Simulation summary

a-Y0.6Zr0.4O1.7 on top of silicon | r2SCAN with hybrid band edges (remark: a learned potential made the glass; this method failed its lab check) | ΔE_c (Y0.6Zr0.4O1.7 relative to Si) 1.809 eV | ΔE_v (barrier for holes) 2.905 eV
cubic titanium carbide (100)/cubic iron monosilicide (100) stack | r2SCAN+rVV10 with HSE06 band edges (remark: this method failed a lab check: a barrier's change between two metals on one substrate) | electron Schottky barrier 0.789 eV | hole Schottky barrier 0.666 eV
a-Hf0.8La0.2O1.9 on top of silicon | r2SCAN with hybrid band edges (remark: a learned potential made the glass; this method failed its lab check) | ΔE_c (Hf0.8La0.2O1.9 relative to Si) 1.648 eV | ΔE_v (barrier for holes) 3.462 eV
platinum(100) contact to single-layer platinum diselenide | r2SCAN+rVV10 with HSE06 band edges (remark: this method failed a lab check: a barrier's change between two contacts, against spectra) | electron Schottky barrier 1.12 eV | hole Schottky barrier 0.619 eV